Calculated properties

At the r2SCAN level, hexagonal TiZr<sub>6</sub>As<sub>2</sub> [P-62m, #189] shows a volume-normalised absorption cross-section of a small spherical particle in water over 400–700 nm of 16 μm²/μm³ and a volume-normalised absorption cross-section of a small spherical particle in water over 700–1350 nm of 4.0 μm²/μm³. According to r²SCAN+U, orthorhombic MnBaF<sub>5</sub> [P2<sub>1</sub>2<sub>1</sub>2<sub>1</sub>, #19] has an incompressibility of 47 GPa. At the r²SCAN+rVV10 level, single-layer PdSe<sub>2</sub> on a TaC (100) electrode (remark: the sheet didn't stay whole) shows an energy per unit area to separate the interface into unrelaxed slabs of 1.35 J/m2, an interlayer distance of 2.71 Å, a work function Φ of the contact of 3.68 eV and a VL shift on addition of the two-dimensional layer of 1.11 eV. At the r2SCAN level, tetragonal Fe<sub>5</sub>Ta<sub>4</sub>Sc [P4/mmm, #123] shows a minimum Ta–Fe interatomic distance of 2.56 Å and a minimum Sc–Fe interatomic distance of 2.79 Å. At the r²SCAN+rVV10 level, Nb<sub>3</sub>Si<sub>2</sub> (100) (P4/mbm) on an AuSn<sub>4</sub> (110) (Ccce) substrate shows a work per unit area to separate the interface into two free surfaces of 2.67 J/m2, a shortest interatomic distance across the interface of 2.62 Å and a contact potential difference Φ(Nb<sub>3</sub>Si<sub>2</sub>) − Φ(AuSn<sub>4</sub>) of -0.84 eV. According to HSE06, tetragonal Sn<sub>3</sub>La<sub>6</sub>O<sub>2</sub> [I4/mmm, #139] has a calculated bandgap of 0.00 eV. At the r2SCAN level, monoclinic Au<sub>4</sub>CuPd [C2/m, #12] (remark: elastically unstable) shows a mass per unit volume of 16.3 g cm⁻³. At the r²SCAN+DMFT at 600 K with a fixed double counting level, tetragonal CrB<sub>2</sub> [I4<sub>1</sub>/amd, #141] (double counting: fixed, bands: r2scan, kelvin: 600) shows a magnetic-ion contribution to the states at the poorer edge of the DMFT gap (0 if there is no gap or a wide band sets it) of 0.00 %. At the r2SCAN level, Ca2YHf3Sb6 [C2/m] shows an E<sub>form</sub> of -0.93 eV/atom. According to HSE06 with spin–orbit coupling, tetragonal Sr<sub>5</sub>Si<sub>3</sub> [I4/mcm, #140] has an intrinsic S at 300 K of 41 uV/K, an intrinsic S at 600 K of 24 uV/K and an intrinsic S at 900 K of 1 uV/K. At the r2SCAN level, MgPd5Ag4 [P4/mmm] (remark: metallic, and in good metals electrons carry most of the heat) shows a Pugh's ratio B/G of 3.82, a longitudinal wave speed c<sub>L</sub> of 4.14 km s⁻¹, a v<sub>t</sub> of 1.82 km s⁻¹, a Debye sound velocity v<sub>D</sub> of 2.06 km s⁻¹, a characteristic Debye temperature Θ of 243 K and a glass limit of κ<sub>lat</sub> of 0.68 W m-1 K-1. At the r²SCAN+U level, trigonal MoInMnF<sub>6</sub> [P-31c, #163] (for T = 300 K) shows a median mean free path of heat-carrying phonons of 1.8 nm, a median velocity of the phonons responsible for heat conduction of 1.4 km s⁻¹ and a median lifetime of heat-carrying phonons of 1.5 ps. At the HSEsol level, orthorhombic AgSi<sub>2</sub>P<sub>3</sub> [Cmc2<sub>1</sub>, #36] shows a total (electronic + ionic) dielectric constant of 12.5. According to r²SCAN+U and HSE06, monoclinic V<sub>2</sub>ZrO<sub>6</sub> [Cm, #8] has a C<sub>11</sub> of 306 GPa, a C<sub>12</sub> of 97.2 GPa, a C<sub>13</sub> of 131 GPa, a C<sub>22</sub> of 305 GPa, a C<sub>23</sub> of 108 GPa and a C<sub>33</sub> of 250 GPa. According to HSE06, hexagonal Mo<sub>15</sub>S<sub>19</sub> [P6<sub>3</sub>/m, #176] has a maximum absolute site-projected moment within Mo spheres of 0.16 Bohr magnetons. According to r²SCAN+rVV10, Reuss's bound at 300 K, NaC6 [P6/mmm] has a Reuss bulk modulus K<sub>R</sub> at 300 K (r2SCAN) of 37.9 GPa. According to r2SCAN, Y3Co3Ni [Cmcm] has a magnetization M of 0.00 μ_B/atom. At the r2SCAN level, triclinic RhPtF<sub>6</sub> [P-1, #2] (for T = 300 K) shows a cubic anharmonic force as a percentage of the harmonic force at classical thermal displacements of 19, a percentage share of four-phonon interactions in the scattering of heat-conducting phonons of 10 and a percentage contribution of tunneling to thermal conductivity of 3. According to v2-sregTM, monoclinic FeHCl<sub>6</sub> [C2/m, #12] (at 2 GPa) has a magnetization M of 0.00 μ_B/atom. According to r²SCAN+rVV10, amorphous Al60Zr40 oxide (remark: a learned potential made the glass; this method failed its lab check; its conductivities tend to be low) has an Allen-Feldman thermal conductivity at 100 K of 0.476 W m-1 K-1, an Allen-Feldman thermal conductivity at 150 K of 0.721 W m-1 K-1, an Allen-Feldman thermal conductivity at 200 K of 0.908 W m-1 K-1, an Allen-Feldman thermal conductivity at 250 K of 1.05 W m-1 K-1, an Allen-Feldman thermal conductivity at 400 K of 1.28 W m-1 K-1 and an Allen-Feldman thermal conductivity at 500 K of 1.35 W m-1 K-1. At the r²SCAN+D3(BJ) level, triclinic C<sub>52</sub>H<sub>46</sub>O<sub>4</sub> [P-1, #2] (at 3 GPa) shows a lowest optical phonon frequency at Γ (imaginary shown as negative) of 49.78 cm-1. According to r2SCAN, half-Heusler PtGdSb (for T = 300 K) has a cubic anharmonic force as a percentage of the harmonic force at classical thermal displacements of 16, a percentage share of four-phonon interactions in the scattering of heat-conducting phonons of 9 and a percentage contribution of tunneling to thermal conductivity of 2. According to r2SCAN, monoclinic Al<sub>2</sub>ZnAg [C2/m, #12] has a partial DOS of Ag 4d states at E<sub>F</sub> per eV and Ag atom of 0.056, a partial DOS of Zn 3d states at E<sub>F</sub> per eV and Zn atom of 0.011 and a partial DOS of Al 3p states at E<sub>F</sub> per eV and Al atom of 0.26. At the HSE06, with r²SCAN's spin-orbit correction level, orthorhombic InZn<sub>2</sub>AgSe<sub>4</sub> [Pmn2<sub>1</sub>, #31] (light: sun, lifetime: 1, gap: HSE06, bands: semilocal) shows a calculated energy gap of the cell's light-absorbing material of 1.53 eV. According to r2SCAN, ScSn [Cmcm] has an unscreened Drude ħω_p of 3.67 eV, an unscreened plasma energy (minimum over polarisation directions) of 2.53 eV, a first (lowest) plasmon energy of 14.33 eV, an absorptance averaged over the solar spectrum in the opaque limit of 51 %, a daylight transmittance of a 10 nm film of 33 % and a width of the photon-energy range with hyperbolic dispersion of 0.00 eV. According to r2SCAN, orthorhombic Zn<sub>9</sub>Rh<sub>2</sub>La<sub>3</sub> [Immm, #71] has a volume-normalised absorption cross-section of a small spherical particle in water over 400–700 nm of 20 μm²/μm³ and a volume-normalised absorption cross-section of a small spherical particle in water over 700–1350 nm of 4.3 μm²/μm³. At the r2SCAN level, AgBCdHgSe₄ [No. 82] (+2% uniaxial deformation along [100]) shows a ΔE vs. the undeformed cell of 1.138 meV per atom and an axial stress under uniaxial loading (tensile positive) of 0.779 GPa. According to r2SCAN, tetragonal MgCa<sub>2</sub>F<sub>6</sub> [I4/mmm, #139] has a lowest optical phonon frequency at Γ (imaginary shown as negative) of -50.04 cm-1, an average electronic part of the relative permittivity of 2.201, an orientationally averaged refractive index in the long-wavelength limit of 1.484 and a Δn (n<sub>e</sub> − n<sub>o</sub>) of -0.023. At the r²SCAN+rVV10 level, triclinic BaBS<sub>3</sub> [P1, #1] shows a hole mass 12° off [110] of 1.1 m_e, a hole effective mass m<sub>h</sub>* at 22° from [100] of 2.4 m_e and a hole effective mass at 2° from the normal to the ab plane of 19 m_e. At the HSE06 level, Mg4HgS5 [Cmc21] shows an E<sub>form</sub> of -1.31 eV/atom. According to HSE06, a (001)-oriented surface of thortveitite-type Mn<sub>2</sub>As<sub>2</sub>O<sub>7</sub> (top layer half a layer of Mn, then 2 O, from the bulk band edges) has a surface electron affinity χ of 3.68 eV. At the r²SCAN and r²SCAN+rVV10 level, tetragonal AlAgGeSe<sub>4</sub> [I-4, #82] shows a total (electronic + ionic) dielectric constant of 9.0.